Computed values

| Crystal | Space group | System | Functional | Volume per atom [A^3/atom] |
|---|---|---|---|---|
| SrHg₃Ga | I4mm, #107 | ε_[100] = +1.5%, uniaxial | HSEsol | 24.6 |
| Cu₂SnTe₃ | Imm2, #44 | - | PET-MAD-S 1.6 (machine-learned potential) | 28.7 |
| LiTiAs | P6₃/mmc, #194 | - | r2SCAN | 15.7 |
| Mg2HfTi2CN4 | Immm | - | r2SCAN | 10.4 |
| CoNi4Pt3 | C2/m | - | r2SCAN | 12.8 |
| FeRh₃Ga₂ | P4/mmm, #123 | - | r2SCAN | 13.4 |
| Y₂Rh₅ZnGe₂ | P4/mbm, #127 | - | r2SCAN | 16.5 |
| CdZn₃Ge₂O₈ | R-3m, #166 | - | PET-OMAD-S (machine-learned potential) | 10.9 |